With DFT (r2SCAN), we obtain for CaCrTeO6 (P-31c) a shear modulus of 55.1 GPa, a Young's modulus of 142 GPa, a Poisson ratio of 0.29, a density of 4.65 g/cm³, a hydrostatic bulk modulus of 102 GPa and a universal anisotropy index of 0.97. With r2SCAN+rVV10, we obtain for C12H12CuN10O6 (P-1) a mean Bader charge (Cu) of 1.18 e, a mean Bader charge (C) of 0.23 e, a mean Bader charge (O) of -0.56 e, a mean Bader charge (N) of -0.18 e and a mean Bader charge (H) of 0.10 e. Calculations on AgAl3La4 (P4/mmm) with DFT (r2SCAN) yield a permittivity at 633 nm (ε1) of -8.0 and a permittivity at 633 nm (ε2) of 24. Calculations on NSnTh (P4/nmm) with DFT (r2SCAN) yield a volume of 23 Å³ per atom. With DFT (r2SCAN), we obtain for Sc2Mn3Al (C2) a log moment slope with log volume of 0.83 and a hydrostatic bulk modulus of 71.1 GPa. With AM05, we obtain for Cu6GaSb (Pmm2) a bulk modulus of 136 GPa. With DFT (r2SCAN), we obtain for Al2Gd3 (P42/mnm) a states at the Fermi level of 0.52 per eV per atom. With r2SCAN+rVV10, we obtain for Ca4Bi2Te (I-42d) a mean Bader charge (Ca) of 1.39 e, a mean Bader charge (Bi) of -1.99 e and a mean Bader charge (Te) of -1.57 e. With hybrid DFT (HSE06), we obtain for BaMo4O16Y2 (C2/c) a calculated least direct gap of 4.71 eV. Calculations on Li4O12Te3Ti (P2) with r2SCAN shifted to the HSE06 gap yield a refractive index at 589 nm (nearly perpendicular to the bc plane) of 2.03, a refractive index at 589 nm (along b) of 2.09 and a refractive index at 589 nm (at 10° from c) of 2.15. Calculations on Ta3N5 (001) [Cmcm] deposited on Sb2Te3 (0001) [R-3m] with r2SCAN+rVV10 yield a work of separation of 0.59 J/m², a shortest distance across of 2.96 Å and an interface dipole of 0.42 eV. Calculations on O2TeY2 (I4/mmm) (under 5 GPa pressure) with PET-MAD-S 1.6 (machine-learned potential) yield a volume of 18 Å³ per atom. Calculations on CuF12Rb4Zn3 (I4/mmm) with r2SCAN shifted to the HSE06 gap yield an onset of direct absorption at 1 per μm of 4.23 eV, a calculated onset above band gap of 0.10 eV, an onset of direct absorption at 10 per μm of 6.49 eV, a direct absorption at 589 nm of 0.00 per μm and an efficiency of an ideal solar cell 0.5 μm thick by direct absorption of 0.0 %. With DFT (r2SCAN), we obtain for Au3Ba2GeSn4 (P-4m2) a resistivity times mean free path along worst axis of 50.2 ×10⁻¹⁶ Ω m². With r2SCAN+rVV10, we obtain for CH2ClI (Pna21) a nearest neighbours (C–H) of 1.08 Å, a nearest neighbours (C–Cl) of 1.77 Å and a nearest neighbours (C–I) of 2.15 Å. With r2SCAN+rVV10 shifted to the HSE06 gap, we obtain for Cl6Rb3Tl (P21/c) a refractive index at 589 nm (along b) of 1.77, a refractive index at 589 nm (nearly perpendicular to the ab plane) of 1.77 and a refractive index at 589 nm (at 7° from a) of 1.79. Calculations on CISr (C2/m) with r2SCAN+rVV10 yield a field gradient Vzz (I) of -4.15 ×10²¹ V/m², a field gradient's asymmetry (I) of 0.37, a quadrupole coupling size (I) of 69.0 MHz and a highest NQR line (I) of 20.2 MHz. Calculations on FSe2 (P1) with r2SCAN+rVV10 yield an energy above hull of 129 meV/atom, a cohesive energy of 2.73 eV/atom and a density of 4.81 g/cm³. Calculations on RbKFe2Se4 (C2) with r2SCAN+rVV10 yield a largest spin moment on one atom of 3.392 μB. With DFT (r2SCAN), we obtain for Ni8Pt6Cu (P-1) a sizes of spin moments (with spin-orbit coupling, Ni) of 0.87 μB, a sizes of spin moments (with spin-orbit coupling, Pt) of 0.35 μB and a net spin moment (with spin-orbit coupling) of 8.47 μB per formula unit. Calculations on a fluorine monovacancy in CsF4Sb (Pbam) (Wyckoff site 4g, x = 0.11, y = 0.72, z = 0) with hybrid DFT (HSE06) yield a transition level above valence band (+1/0) of 3.91 eV, a transition level below conduction band (+1/0) of 1.93 eV, a transition level above valence band (0/-1) of 4.08 eV and a transition level below conduction band (0/-1) of 1.77 eV. Calculations on Ca2FeN2 (C2/m) with DFT (r2SCAN) yield an elastic constant (C11) of 145 GPa, an elastic constant (C12) of 46.1 GPa, an elastic constant (C13) of 28.7 GPa, an elastic constant (C22) of 183 GPa, an elastic constant (C23) of 50.3 GPa and an elastic constant (C33) of 168 GPa. Calculations on HfSe (P63/mmc) with hybrid DFT (HSE06) (remark: doubtful: it includes the strain energy of another functional's geometry) yield a formation energy of -1.2 eV per atom. Calculations on amorphous 68.4SiO2–24.3Y2O3–7.2Al2O3 (mol%) with r2SCAN+rVV10 (remark: a learned potential made the glass) yield a density of 3.56 g/cm³.